Calculated properties

According to r2SCAN meta-GGA, MoZn5 (Cmmm) has an elastic stiffness constant C11 of 204 GPa, an elastic stiffness constant C12 of 105 GPa, an elastic stiffness constant C13 of 85.1 GPa, an elastic stiffness constant C22 of 173 GPa, an elastic stiffness constant C23 of 101 GPa and an elastic stiffness constant C33 of 212 GPa. At the r2SCAN meta-GGA level, BaPdMoO6 (P312) shows an elastic stiffness constant C11 of 184 GPa, an elastic stiffness constant C12 of 99.5 GPa, an elastic stiffness constant C13 of 60.6 GPa, an elastic stiffness constant C33 of 103 GPa, an elastic stiffness constant C44 of 32.9 GPa and an elastic stiffness constant C15 of 14.4 GPa. According to r2SCAN meta-GGA, LaCo2GeB (I4mm) has an elastic stiffness constant C11 of 233 GPa, an elastic stiffness constant C12 of 90.4 GPa, an elastic stiffness constant C13 of 84.0 GPa, an elastic stiffness constant C33 of 143 GPa, an elastic stiffness constant C44 of 73.7 GPa and an elastic stiffness constant C66 of 99.6 GPa. At the r2SCAN meta-GGA level, Au3Ge4 (C2/m) shows an elastic stiffness constant C11 of 131 GPa, an elastic stiffness constant C12 of 92.3 GPa, an elastic stiffness constant C13 of 70.1 GPa, an elastic stiffness constant C22 of 108 GPa, an elastic stiffness constant C23 of 73.3 GPa and an elastic stiffness constant C33 of 125 GPa. According to r2SCAN meta-GGA, K2S3O6 (Pnma) has an elastic stiffness constant C44 of 8.0 GPa, an elastic stiffness constant C55 of 7.8 GPa and an elastic stiffness constant C66 of 7.6 GPa. At the r2SCAN meta-GGA level, Co3Zn (P4/mmm) shows an elastic stiffness constant C11 of 330 GPa, an elastic stiffness constant C12 of 57.0 GPa, an elastic stiffness constant C13 of 150 GPa, an elastic stiffness constant C33 of 225 GPa, an elastic stiffness constant C44 of 132 GPa and an elastic stiffness constant C66 of 55.7 GPa. At the r²SCAN+rVV10 level, Pd4BiSb12 (Im-3) shows an elastic stiffness constant C11 of 136 GPa, an elastic stiffness constant C12 of 56.7 GPa and an elastic stiffness constant C44 of 21.3 GPa. At the r2SCAN meta-GGA level, PtCu2Au2 (Cmmm) (remark: elastically unstable) shows an elastic stiffness constant C11 of 258 GPa, an elastic stiffness constant C12 of 157 GPa, an elastic stiffness constant C13 of 104 GPa, an elastic stiffness constant C22 of 199 GPa, an elastic stiffness constant C23 of 139 GPa and an elastic stiffness constant C33 of 254 GPa. According to r2SCAN meta-GGA, Y3Zn2Ga4 (C2/m) has an elastic stiffness constant C46 of -1.8 GPa. According to r2SCAN meta-GGA, V4Ru5Ga (P4/mmm) has an elastic stiffness constant C11 of 384 GPa, an elastic stiffness constant C12 of 183 GPa, an elastic stiffness constant C13 of 186 GPa, an elastic stiffness constant C33 of 380 GPa, an elastic stiffness constant C44 of 112 GPa and an elastic stiffness constant C66 of 120 GPa. According to r2SCAN meta-GGA, Ca3Zn2Si2 (C2/m) has an elastic stiffness constant C44 of 40.0 GPa, an elastic stiffness constant C55 of 32.1 GPa, an elastic stiffness constant C66 of 36.8 GPa, an elastic stiffness constant C15 of 16.7 GPa, an elastic stiffness constant C25 of -5.2 GPa and an elastic stiffness constant C35 of 21.7 GPa. According to r2SCAN meta-GGA, Hf2GaGe (P21/m) has an elastic stiffness constant C11 of 285 GPa, an elastic stiffness constant C12 of 66.5 GPa, an elastic stiffness constant C13 of 87.3 GPa, an elastic stiffness constant C22 of 244 GPa, an elastic stiffness constant C23 of 101 GPa and an elastic stiffness constant C33 of 210 GPa.